{"formula": "pyrite-type CdO₂", "case": "neutral lithium in an interstitial position (Liᵢ), 24-atom cell, Cd-rich", "xc": "PET-OMat-S+D3(BJ) (machine-learned potential)", "defect formation energy [eV]": -0.88}
{"formula": "BaHfN2", "sg": "P4/nmm", "case": "interstitial Hf", "xc": "DD-RSH-CAM", "remark": "further charges may be stable", "charge-state transition level (4+/3+) referenced to the VBM [eV]": 2.51, "charge-state transition level (4+/3+) under the CBM [eV]": 0.10, "charge-state transition level (3+/2+) referenced to the VBM [eV]": 2.56, "charge-state transition level (3+/2+) under the CBM [eV]": 0.06, "charge-state transition level (2+/1+) referenced to the VBM [eV]": 2.59, "charge-state transition level (2+/1+) under the CBM [eV]": 0.02}
{"formula": "cubic BaZrO3", "sg": "Pm-3m", "case": "holes", "xc": "r2SCAN with spin–orbit coupling", "maximum power factor per unit relaxation time (PF/τ) at 300 K [×10¹⁰ W/(m K² s)]": 35, "maximum power factor per unit relaxation time (PF/τ) at 600 K [×10¹⁰ W/(m K² s)]": 67, "maximum power factor per unit relaxation time (PF/τ) at 900 K [×10¹⁰ W/(m K² s)]": 92}
{"formula": "Mg2Zn4S3Te3", "sg": "P3m1", "xc": "PBEsol", "lowest zone-centre optic mode frequency (negative when imaginary) [cm^-1]": 24.26, "lattice thermal conductivity at 300 K, averaged over x, y and z [W m-1 K-1]": 4.690, "phonon thermal conductivity κph in the plane normal to c at 300 K [W m-1 K-1]": 5.742, "average κL at 300 K (isotopically pure) [W m-1 K-1]": 4.833}
{"formula": "Fe₃O₂(BO₃) ludwigite", "sg": "No. 62", "xc": "HSE06", "calculated Eg (direct) [eV]": 1.06}
{"formula": "C2H8Co2O8P2", "sg": "P21/c", "xc": "r2SCAN+rVV10 shifted to the HSE06 gap", "c-axis refractive index at 589 nm": 1.61, "index of refraction for 589 nm light polarized perpendicular to the bc-plane": 1.64, "refractive index along the b axis at 589 nm": 1.64}
{"formula": "CdSe", "sg": "No. 186", "case": "silver substituting for cadmium (AgCd), site 2b at 1/3 2/3 0.25", "xc": "r2SCAN+rVV10 with HSE06 band edges", "remark": "further charges may be stable", "charge-state transition level (0/1−) referenced to the VBM [eV]": 0.72, "charge-state transition level (0/1−) under the CBM [eV]": 0.84}
{"formula": "TbFeAl4", "sg": "P21/m", "xc": "r2SCAN", "remark": "4f moments left out", "maximum local moment m_max [μ_B]": 1.87, "magnetization [T]": 0.00, "absolute value of the spin polarization at EF [%]": 0.00, "energy gain of the FM state over the most stable alternative spin configuration [meV per magnetic atom]": -73.3}
{"formula": "Zr₂Ru₅InSi₂", "sg": "No. 127", "xc": "r2SCAN", "plasma energy [eV]": 2.29, "root mean square (RMS) electron velocity on the Fermi surface [×10⁵ m/s]": 3.10, "ρ0λ product [×10⁻¹⁶ Ω m²]": 32.3, "minimum unscreened plasma frequency [eV]": 1.42, "largest principal value of ωp [eV]": 3.43, "product of resistivity and electron mean free path along the most favourable axis [×10⁻¹⁶ Ω m²]": 16.4}
{"formula": "Ti₂Fe₂RhIrAl₂", "sg": "No. 115", "xc": "r2SCAN", "average QTAIM atomic volume of Ti [Å3]": 8.7, "average QTAIM atomic volume of Fe [Å3]": 14.7, "average QTAIM atomic volume of Rh [Å3]": 22.0, "average QTAIM atomic volume of Ir [Å3]": 24.8, "average QTAIM atomic volume of Al [Å3]": 5.5}
{"formula": "ilmenite-type ZnSnO₃", "sg": "No. 148", "case": "oxygen monovacancy (VO)", "xc": "HSE06", "remark": "further charges may be stable", "charge-state transition level (2+/0) referenced to the VBM [eV]": 2.57, "charge-state transition level (2+/0) under the CBM [eV]": 0.78}
{"formula": "LaIrPtSi2", "sg": "P4/nmm", "xc": "LDA", "remark": "doubtful: it includes the strain energy of another functional's geometry", "E_f [eV per atom]": -1.14}
{"formula": "NaAs", "sg": "P212121", "xc": "r2SCAN with independent particles and HSE06's gap, where absorption reaches 1 per μm", "remark": "by direct transitions alone, 0.09 eV above the indirect gap", "photon energy at which the absorption coefficient reaches 1 μm⁻¹ [eV]": 1.23}
{"formula": "ScMoN₃", "sg": "No. 40", "case": "+1.5% biaxial strain in the (100) plane", "xc": "r2SCAN", "ΔE vs. the undeformed cell [meV per atom]": 3.313, "avg. in-plane stress (+ = tension) [GPa]": 2.571}
{"formula": "Ba3Mg4Ag4", "sg": "Immm", "xc": "r2SCAN", "ρλ along the worst axis [×10⁻¹⁶ Ω m²]": 41.0}
{"formula": "Cs7O", "sg": "P-6m2", "xc": "r2SCAN", "plasma energy [eV]": 1.63, "root mean square (RMS) electron velocity on the Fermi surface [×10⁵ m/s]": 3.59, "ρ0λ product [×10⁻¹⁶ Ω m²]": 69.6, "minimum unscreened plasma frequency [eV]": 1.62, "largest principal value of ωp [eV]": 1.64, "product of resistivity and electron mean free path along the most favourable axis [×10⁻¹⁶ Ω m²]": 69.5}
{"formula": "SrAl₄O₇", "sg": "No. 15", "case": "aluminum interstitial (Alᵢ), in the growth that favours it most", "xc": "r2SCAN with HSE06 band edges", "remark": "further charges may be stable", "defect formation energy at mid-gap [eV]": 0.81}
{"formula": "C₁₆H₁₈CuN₄O₁₂", "sg": "No. 2", "xc": "r2SCAN+rVV10", "occupation n_2p per N atom": 3.5, "DOS-weighted average of E − E_VBM over occupied N 2p states [eV]": -6.69, "occupation n_1s per H atom": 0.5, "DOS-weighted average of E − E_VBM over occupied H 1s states [eV]": -7.61, "occupation n_3d per Cu atom": 9.2, "DOS-weighted average of E − E_VBM over occupied Cu 3d states [eV]": -1.93}
{"formula": "Rh₄GaSb", "sg": "No. 63", "xc": "r2SCAN", "mean Bader charge on rhodium atoms [e]": -0.33, "mean Bader charge on gallium atoms [e]": 0.68, "mean Bader charge on antimony atoms [e]": 0.66}
{"formula": "La₂ScAlO₆", "sg": "No. 146", "xc": "r2SCAN", "a-axis length [Å]": 5.518, "c lattice constant [Å]": 15.24}
{"formula": "C5H5ClIAs", "sg": "P21/m", "case": "at 1 GPa", "xc": "HSE06+D3(BJ)", "remark": "without LO-TO splitting", "maximum zone-center phonon frequency (no LO-TO splitting) [cm^-1]": 3226}
{"formula": "Y2MnIr3", "sg": "P63/mmc", "case": "(10-12) surface", "xc": "r2SCAN", "surface energy [J m-2]": 1.83}
{"formula": "La₂Ag₄In₅", "sg": "No. 71", "xc": "r2SCAN", "average QTAIM atomic volume of La [Å3]": 24.5, "average QTAIM atomic volume of Ag [Å3]": 22.2, "average QTAIM atomic volume of In [Å3]": 25.2}
{"formula": "HfPtZn", "sg": "No. 189", "xc": "BLYP", "remark": "doubtful: it includes the strain energy of another functional's geometry", "E_f [eV per atom]": -0.83}